DFT results

InAl3Sb4 [No. 215] by r2SCAN+rVV10 → magnetic moment 0.00 μB per formula unit
LaSnS [No. 129] by r2SCAN+rVV10 → magnetic moment 0.00 μB per formula unit
EuNb2V2 [No. 14] by r2SCAN → magnetic moment 0.00 μB per formula unit
NbO(PO4) [C2] by r2SCAN+rVV10 → magnetic moment 0.00 μB per formula unit
Li4Mg2P2Te [No. 156] by r2SCANh → magnetic moment 0.00 μB per formula unit
In2HfCl6 [P21/c] by r2SCAN+rVV10 → magnetic moment 0.00 μB per formula unit
Mg4Cr4P4BrCl3 [No. 44] by PBEsol (remark: another spin order may be lower) → magnetic moment 16.0 μB per formula unit
PaCI [No. 59] by r2SCAN+rVV10 → magnetic moment 0.00 μB per formula unit
CaCdB2O5 [No. 14] by r2SCANh → magnetic moment 0.00 μB per formula unit
La2ThMnO [No. 123] by r2SCAN → magnetic moment 0.00 μB per formula unit
Tl4VCl6 [No. 229] by r2SCAN+U+rVV10 (remark: the magnetic order is undecided) → magnetic moment 0.00 μB per formula unit
Li2BaO2 [Pnma] by r2SCAN → magnetic moment 0.00 μB per formula unit